Computed values

When BaInAlF6 (P3m1) is calculated with DFT (r2SCAN), the rms displacement along one axis at 0 K (Ba) is 0.042 Å, the rms displacement along one axis at 0 K (In) is 0.048 Å, the rms displacement along one axis at 0 K (Al) is 0.048 Å and the rms displacement along one axis at 0 K (F) is 0.069 Å.
We ran DFT (r2SCAN) on Y3Ga12Al (No. 123) and found that its permittivity at 633 nm (ε1) is -27 and its permittivity at 633 nm (ε2) is 32.
We ran r2SCAN+U on bismuth nickel manganese oxide (Bi2NiMnO6) (No. 15) and found that its energy above hull is 15 meV/atom, its density is 8.87 g/cm³ and its formation energy with spin-orbit coupling is -1.405 eV/atom.
When HfFeIrAl (F-43m) is calculated with r2SCAN + SOC (remark: The undoped crystal's own electrons and holes change the coefficient by 10 μV/K or more up to 10¹⁹ per cm³ at 600 K and up to 10²⁰ at 900 K, and the second set's often at heavier doping and lower temperature too. Those values hang on the gap, and on giving electrons and holes the same relaxation time. HSE06 gives these bands a gap of 1.40 eV), the undoped Seebeck coefficient (300 K) is 132 μV/K, the undoped Seebeck coefficient (600 K) is 66 μV/K and the undoped Seebeck coefficient (900 K) is 50 μV/K.
When Nb2BC (Cmcm) is calculated with DFT (r2SCAN), the interband ε2 (0.5 eV) is 50, the interband ε2 (0.75 eV) is 30, the interband ε2 (1 eV) is 23, the interband ε2 (1.25 eV) is 15, the interband ε2 (1.5 eV) is 15 and the interband ε2 (2 eV) is 21.
We ran r2SCAN+rVV10 on a-SiYAlOxNy (Si:Y:Al = 58:37:5, O:N = 56:44) (remark: a learned potential made the glass) and found that its harmonic heat capacity (500 K) is 0.697 J/(g K) and its harmonic heat capacity (600 K) is 0.735 J/(g K).
We ran hybrid DFT (HSE06) on CaZn2BiSb (No. 156) and found that its computed band gap with spin-orbit coupling is 0.00 eV.
We ran v2-sregTM on Ru2RhCo2Al5 (Pm) and found that its computed band gap is 0.00 eV.